Calculated properties

| Formula | Method | Shortest film–substrate distance [Å] | Interface dipole [eV] |
|---|---|---|---|
| Fm-3m CoSi2(110) on I41/a BaMoO4(112), fit 2 | r²SCAN+rVV10 | 1.69 | 1.11 |
| FePt(001)/MgGeAs2(001) stack | r²SCAN+rVV10 | 2.36 | -0.75 |